Simulation summary

NiCu5Ga2 (Pbam) was studied in DFT (r2SCAN), where its colour parameter L* equals 83, its CIELAB red-green coordinate a* equals -2, its b* equals 2 and its colour coordinate C* (CIELAB) equals 3. Within DFT (r2SCAN), GaPd4MgSc2 (P4/mmm) is found to have a colour parameter L* of 70, a CIELAB red-green coordinate a* of 4, a b* of 9 and a colour coordinate C* (CIELAB) of 10. AlMgSc2 (P4/mmm) was studied in DFT (r2SCAN), where its colour parameter L* equals 81, its CIELAB red-green coordinate a* equals -2, its b* equals 5 and its colour coordinate C* (CIELAB) equals 5. Ga3IrY3Ge2 (P-62m) was studied in DFT (r2SCAN), where its colour parameter L* equals 76, its CIELAB red-green coordinate a* equals 4, its b* equals -4 and its colour coordinate C* (CIELAB) equals 5.